| crystal | space group | method | result |
|---|---|---|---|
| K$_2$HgSn | Cmcm | r2SCAN+rVV10 | unit-cell volume (16 atoms) 583.4 Å³; volume per atom 36.46 Å³ |
| Sr$_2$PoS | P4/mmm | r2SCAN | unit-cell volume (Z = 1) 137.2 Å³ |
| BaTa4O6 | P4/mmm | MACE-MPA-0 (machine-learned potential) | unit-cell volume 148.3 Å³; number of atoms in the cell 11; volume per atom 13.48 Å³ |
| Sr3Zn6Ga3Pb2Ge | Fmm2 | PBEsol | unit-cell volume 1295 Å³; number of formula units Z 4; volume per atom 21.58 Å³ |
| cubic perovskite PbMoO$_3$ | Pm-3m | HSE06 | unit-cell volume (5 atoms) 62.80 Å³ |
| Ga$_3$InO$_6$ | Cm | PBE | unit-cell volume 238.4 Å³; number of formula units Z 2 |
| Ba$_2$RuAgN | P4/mmm | r2SCAN+rVV10 | unit-cell volume 124.8 Å³; number of formula units Z 1 |
| Li2CaGeCl6 | C2/c | r2SCAN+rVV10 | unit-cell volume (40 atoms) 970.4 Å³ |